formula, space group, theory, remark, result
Cr2 Mo1 N6 W3, "R3, No. 146", PET-OMat-S (machine-learned potential), -, volume of the unit cell (hexagonal axes) 343.5 Å³; number of formula units Z 3
ThCr2Si2-type KNi2Se2, I4/mmm, DFT (r2SCAN), -, conventional cell volume (Z = 2) 202.0 Å³
Cl2 H1 K1, "R-3m, No. 166", DFT-PBEsol, -, "unit cell volume (hexagonal axes, 12 atoms) 363.8 Å³"
Se5 Te3 W4, "P3m1, No. 156", SevenNet-0+D3(BJ) (machine-learned potential), -, unit cell volume 260.5 Å³; number of formula units Z 1
Al4 As1 P3, "Amm2, No. 38", DFT-PBE, -, volume of the unit cell 344.0 Å³; number of formula units Z 2
Al2 Fe5 Ga1, "P4/mmm, No. 123", DFT-PBEsol, -, cell volume (16 atoms) 179.3 Å³
Ti3Si2, P4/mbm, r2SCAN+SOC, -, unit cell volume (Z = 2) 151.4 Å³; volume per atom 15.14 Å³
Al1 La1 S3, "Pnma, No. 62", DFT-PBE, -, unit cell volume (20 atoms) 402.8 Å³
Mn5Be4Ga3, P4/mmm, r2SCAN+rVV10, -, unit cell volume (12 atoms) 135.7 Å³; volume per atom 11.31 Å³
Sm2Mn2AlGe2Si, Amm2, DFT (r2SCAN), -, unit cell volume 312.5 Å³; number of atoms in the cell 16
Al1 As1 Mn4 V2, "P4/mmm, No. 123", DFT (r2SCAN), -, volume of the conventional unit cell 113.0 Å³; number of formula units Z 1
In4AlBN6, P3m1, DFT-PBEsol, -, unit-cell volume (Z = 1) 157.4 Å³
Ag1 Sb1 Te2, "Cmmm, No. 65", DFT (r2SCAN), -, cell volume (Z = 2) 224.0 Å³
P1 Pt5 Si1, "P4/mmm, No. 123", r2SCAN+rVV10, -, cell volume (7 atoms) 103.4 Å³
Cs1 Hg2 Rb1 S4 Tl2, "P2, No. 3", N12, -, unit-cell volume 393.4 Å³; number of atoms in the cell 10
Cs1 Ga2 Pd1, "R-3m, No. 166", r2SCAN+rVV10, -, "unit cell volume (hexagonal axes, 12 atoms) 329.5 Å³; volume per atom 27.46 Å³"
Cl3 Cs1 Pb1, "I4/mcm, No. 140", PET-OMat-S (machine-learned potential), -, unit-cell volume 734.3 Å³; number of formula units Z 4; volume per atom 36.71 Å³
Lu1 S1, "P63mc, No. 186", r2SCAN+D3(BJ), -, volume of the conventional unit cell 101.6 Å³; number of formula units Z 2
Co3 Mo1, "P-6m2, No. 187", hybrid DFT (HSE06), doubtful: it relaxed to a cell whose proportions differ from the given one's by over 8%, unit cell volume (Z = 1) 52.91 Å³
Al1 As3 Zn3, "P2/m, No. 10", r2SCAN+rVV10, -, volume of the conventional unit cell 291.9 Å³; number of atoms in the cell 14
Ge1 Si1 Sn2, "P3m1, No. 156", DFT-PBE, -, conventional cell volume 115.1 Å³; number of formula units Z 1; volume per atom 28.77 Å³
Ba3 S1 Te2, "P-3m1, No. 164", DFT (r2SCAN), -, volume of the unit cell 240.4 Å³; number of atoms in the cell 6
As2 Ga1 In1, "Cm, No. 8", DFT (r2SCAN), -, unit cell volume 614.1 Å³; number of formula units Z 6
TaMn4Au, F-43m, hybrid DFT (HSE06), doubtful, unit cell volume (24 atoms) 396.8 Å³; volume per atom 16.54 Å³
Hf2 S2 Se4 Zr1, "Cm, No. 8", DFT (r2SCAN), -, unit cell volume 449.3 Å³; number of formula units Z 2
C4 Cd1 Cu1 N4 Rb1, "I-4m2, No. 119", DFT (r2SCAN), -, unit-cell volume (Z = 2) 498.7 Å³
Cd1 Mg2 Se3, "Cc, No. 9", DFT-PBEsol, -, unit-cell volume 641.5 Å³; number of formula units Z 4
Ni1 Zn16 Zr2, "R3m, No. 160", DFT (r2SCAN), -, volume of the conventional unit cell (hexagonal axes) 824.2 Å³; number of formula units Z 3
HfVSi, P4/nmm, PET-OMAD-S (machine-learned potential), -, unit cell volume (Z = 2) 93.40 Å³
As1 Be1 Li1, "P4/nmm, No. 129", DFT-PBEsol, -, unit cell volume (Z = 2) 85.00 Å³
Ni1 P4, "C2/m, No. 12", DFT (r2SCAN), -, unit cell volume 155.1 Å³; number of formula units Z 2
Hf1 Si4 Ta3, "Pm, No. 6", DFT (LDA), -, cell volume V 242.9 Å³; number of formula units Z 2